Simulation summary

1. F-43m BP(111)B on P63/mmc GaSe(0001): r²SCAN+rVV10 with HSE06 band edges valence offset (film less substrate) -0.41 eV, conduction offset (film less substrate) -0.25 eV
2. rhombohedral alumina(01-12)/orthorhombic gadolinium aluminate (110) interface: r²SCAN+rVV10 with HSE06 band edges (remark: 4f levels left out) valence offset (film less substrate) 0.0801 eV, conduction offset (film less substrate) 1.44 eV
3. matlockite-type lead fluorobromide (001)/rhombohedral germanium telluride (11-20) interface: r²SCAN+rVV10 with HSE06 band edges valence offset (film less substrate) -2.80 eV
4. tetragonal Cs2HgO2(110)/orthorhombic Bi2GeO5(100) interface: r²SCAN+rVV10 with HSE06 band edges valence offset (film less substrate) 0.50 eV